triclinic C₁₂H₁₂CuN₂O₇S [P1̄, triclinic] | r2SCAN+rVV10 | ⟨q_Bader⟩(N) -1.35 e | ⟨q_Bader⟩(H) 0.30 e | ⟨q_Bader⟩(Cu) 1.27 e | ⟨q_Bader⟩(C) 0.30 e | ⟨q_Bader⟩(O) -1.30 e | ⟨q_Bader⟩(S) 3.38 e